Computed values

Q: What does LDA give for MoRu5 (space group Cmmm)?
A: The conventional cell volume is 161.3 Å³ and the number of formula units Z is 2.

Q: What does TPSS give for trigonal Ru2SiGe3 (space group #156)?
A: The unit cell volume is 100.6 Å³ and the number of formula units Z is 1.

Task: estimate the r2SCAN+rVV10 result for monoclinic BaP2 (space group #14).
Answer: unit cell volume (Z = 6) 479.2 Å³

Q: What does r2SCAN give for Au3In4Bi3 (space group P3m1)?
A: The volume of the conventional unit cell (Z = 1) is 270.1 Å³ and the volume per atom is 27.01 Å³.

Q: What does SevenNet-0 (machine-learned potential) give for Sc4Ru (space group R-3m)?
A: The cell volume V (hexagonal axes, Z = 3) is 316.9 Å³.

Task: estimate the PBEsol result for TiMo2Si5Ge (space group C2).
Answer: cell volume 245.8 Å³ and number of atoms in the cell 18

Q: What does PBEsol give for monoclinic Mo6NbTa2 (space group #12)?
A: The unit cell volume is 287.8 Å³ and the number of atoms in the cell is 18.

Q: What does MS-B86bl give for Ba2ZrSnO6 (space group Fm-3m)?
A: The cell volume is 589.9 Å³ and the number of formula units Z is 4.

Task: estimate the r2SCAN result for Na3TbHfO5 (space group P-1).
Answer: unit cell volume (Z = 2) 259.8 Å³ and volume per atom 12.99 Å³

Q: What does r2SCAN+rVV10 give for triclinic C15H11Br2CuN2O (space group #2)?
A: The unit cell volume (64 atoms) is 712.3 Å³ and the volume per atom is 11.13 Å³.

Task: estimate the rigid-ion Morse (force field) result for monoclinic Si3GeO8 (space group #5).
Answer: unit cell volume 348.2 Å³ and number of formula units Z 2

Task: estimate the r2SCAN+rVV10 result for rhombohedral aluminum antimonate (AlSbO4) (space group #155).
Answer: unit cell volume (hexagonal axes) 712.1 Å³ and number of atoms in the cell 36

Q: What does r2SCAN give for cubic yttrium oxyfluoride (space group #216)?
A: The conventional cell volume is 156.0 Å³ and the number of formula units Z is 4.

Q: What does PET-OMat-S (machine-learned potential) give for tetragonal MnCoCu2O4 (space group #119) (remark: doubtful: it relaxed to a cell whose proportions differ from the given one's by over 8%)?
A: The conventional cell volume is 167.8 Å³ and the number of atoms in the cell is 16.

Task: estimate the r2SCAN result for tetragonal Pd2CaBa2Tl2O8 (space group #139).
Answer: unit cell volume (30 atoms) 470.4 Å³

Task: estimate the r2SCAN result for CaEuBeO3 (space group C2/m).
Answer: unit cell volume 313.0 Å³ and number of formula units Z 4